Simulation summary

a-Hf$_{0.72}$Si$_{0.28}$O$_{0.8}$N$_{0.8}$ by r2SCAN+rVV10 (remark: a learned potential made the glass) → mean Born charge (Hf) 4.74 e, mean Born charge (N) -2.99 e, mean Born charge (O) -2.49 e, mean Born charge (Si) 3.46 e